Simulation summary

crystal & symmetry & method & result \\
\hline
Ag$_{2}$ZnGeTe$_{2}$S$_{2}$ & C2 & DFT-HSE06 & cell volume 413.8 Å³; number of atoms in the cell 16 \\
TaReSi & P-62m & PET-OMAD-S (machine-learned potential) & volume of the unit cell 131.5 Å³; number of atoms in the cell 9 \\
double perovskite Cs2TlAgBr6 & - & DFT-HSE06 & cell volume 1416 Å³; number of atoms in the cell 40 \\
Ta$_{2}$O$_{3}$Cl$_{3}$ & Pmmm & DFT-HSE06 & unit cell volume (Z = 4) 794.2 Å³ \\
In$_{4}$S$_{4}$TeSe & Imm2 & MACE-MPA-0+D3(BJ) (machine-learned potential) & volume of the unit cell (20 atoms) 611.5 Å³; volume per atom 30.58 Å³ \\
Ca$_{4}$Ag & I4/m & DFT (LDA) & conventional cell volume 325.4 Å³; number of formula units Z 2 \\
BeO & Fm-3m & DFT-r2SCAN & conventional cell volume (Z = 4) 47.36 Å³; volume per atom 5.920 Å³ \\
alpha-tellurium dioxide & P4$_{1}$2$_{1}$2 & DFT-PBEsol & cell volume V 173.5 Å³; number of formula units Z 4; volume per atom 14.46 Å³ \\
Ba6SiGeO2 & P4/mmm & DFT-r2SCAN & volume of the conventional unit cell 309.2 Å³; number of atoms in the cell 10 \\
GeSi5N8 & F-43m & PET-OMat-S (machine-learned potential) & cell volume V 487.2 Å³; number of formula units Z 4; volume per atom 8.700 Å³ \\
Hf4PdCu & Cmmm & DFT-PBEsol & cell volume (12 atoms) 222.4 Å³ \\
Li$_{2}$Al$_{2}$SiS$_{6}$ & Cc & DFT-r2SCAN & unit cell volume 920.9 Å³; number of formula units Z 4 \\
Ni$_{2}$ZrGe$_{2}$ & I4/mmm & DFT-r2SCAN & unit cell volume (10 atoms) 146.5 Å³; volume per atom 14.65 Å³ \\
Ba$_{3}$As$_{2}$P & P$\bar{6}$2m & AM05 & cell volume V (Z = 2) 410.6 Å³ \\
Pd10SeS & P-1 & PET-OMat-S (machine-learned potential) & volume of the conventional unit cell (12 atoms) 184.9 Å³; volume per atom 15.41 Å³ \\
KH$_{2}$S$_{3}$ & P1 & r²SCAN+rVV10 & volume of the conventional unit cell (12 atoms) 263.6 Å³ \\